First-principles data

m-lanthanum vanadate by derived from the study of a defect (r2SCAN, against HSE06's band edges), and from the study of self-trapping (r2SCAN, with the carrier's self-interaction removed) => ΔE for replacing h⁺ with H⁺ -1.87 eV